{"compound": "RbPbCoCl₅", "space_group": "C2/c, no. 15", "method": "DFT-HSE06", "sizes of the largest moments within atomic spheres (Co) [μB]": 2.61}
{"compound": "Ag₂VF₆", "space_group": "P4₂/mnm, no. 136", "method": "r2SCAN+U", "electron mass (in the ab plane) [m_e]": 18}